DFT-r2SCAN run on monoclinic CsZn4(BO3)3 in P2/c finished: volume of the unit cell = 445.1 Å³, number of formula units Z = 2
MACE-MPA-0 (machine-learned potential) run on PdAu3In6 in P3m1 finished: unit cell volume (Z = 1) = 238.4 Å³
DFT-r2SCAN run on cubic LuGaF6 in Fm-3m finished: unit cell volume = 516.8 Å³, number of formula units Z = 4
DFT-r2SCAN run on triclinic SrCaSnGeSe4 in P1 finished: volume of the conventional unit cell = 677.0 Å³, number of formula units Z = 3
DFT-r2SCAN run on tetragonal MgCu8 in I4/mmm finished: unit cell volume (18 atoms) = 216.9 Å³
SevenNet-l3i5 (machine-learned potential) run on Ti4Mo3 in R-3m finished: unit cell volume (hexagonal axes, 21 atoms) = 337.9 Å³
rSCAN run on rhombohedral Sn2PbSi in R3m finished: volume of the unit cell (hexagonal axes, Z = 3) = 395.8 Å³
SevenNet-0 (machine-learned potential) run on monoclinic InGaScAlSe6 in Cm finished: unit cell volume (20 atoms) = 481.0 Å³, volume per atom = 24.05 Å³
PET-MAD-S 1.6 (machine-learned potential) run on hexagonal BaAlGa in P-6m2 finished: unit cell volume = 89.14 Å³, number of atoms in the cell = 3
SG4 run on tetragonal CsRbLi2S2 in P4mm finished: unit cell volume = 145.3 Å³, number of formula units Z = 1
DFT-r2SCAN run on tetragonal Hf2TaVN2 in P4mm finished: unit cell volume = 79.26 Å³, number of atoms in the cell = 6
DFT-r2SCAN run on gamma′-Pt3Al finished: cell volume = 58.84 Å³, number of formula units Z = 1, volume per atom = 14.71 Å³